Computed values

Q: What does PBEsol give for Mg3Cd3Pt4Au2 intermetallic (space group No. 139)?
A: The bulk modulus B is 134 GPa.

Task: estimate the rVV10 result for Sn2GeS2Se4 (space group No. 12).
Answer: bulk modulus B 37 GPa

Q: What does r²SCAN give for TiRhIn5 (space group P4/mmm)?
A: The bulk modulus B is 88 GPa.

Task: estimate the r²SCAN result for Pd6Sn2P (space group P-62m).
Answer: bulk modulus B 157 GPa